DFT (r2SCAN) predicts that GeNb3S6 (space group P6322) has a first-neighbor distance r(Nb–S) of 2.48 angstrom and a first-neighbor distance r(Ge–S) of 2.66 angstrom.
r2SCAN+rVV10 gives C16H17N (space group P21) a first-neighbor distance r(C–H) of 1.08 angstrom, a nearest-neighbour C–C distance of 1.39 angstrom and a first-neighbor distance r(C–N) of 1.45 angstrom.
r2SCAN+U predicts that NbMnSr2O6 (space group C2/m) has a first-neighbor distance r(Mn–O) of 1.92 angstrom, a first-neighbor distance r(Nb–O) of 1.96 angstrom and a first-neighbor distance r(Sr–O) of 2.58 angstrom.
DFT (r2SCAN) gives Ag2CsF7 (space group C2/c) a first-neighbor distance r(Ag–F) of 1.90 angstrom and a first-neighbor distance r(Cs–F) of 3.01 angstrom.
DFT (r2SCAN) predicts that Nb2VB2 (space group P4/mbm) has a nearest-neighbour B–B distance of 1.84 angstrom, a first-neighbor distance r(Nb–B) of 2.42 angstrom and a first-neighbor distance r(V–B) of 2.44 angstrom.
DFT (r2SCAN) gives Pt2BaSi (space group Pnma) a first-neighbor distance r(Pt–Si) of 2.35 angstrom and a first-neighbor distance r(Ba–Pt) of 3.27 angstrom.
DFT (r2SCAN) predicts that Ir5Sc (space group Cmmm) has a nearest-neighbour Ir–Ir distance of 2.69 angstrom and a first-neighbor distance r(Sc–Ir) of 2.74 angstrom.
DFT (r2SCAN) predicts that Al11MnY (space group C2/m) has a nearest-neighbour Al–Al distance of 2.59 angstrom, a first-neighbor distance r(Mn–Al) of 2.59 angstrom and a first-neighbor distance r(Y–Al) of 3.23 angstrom.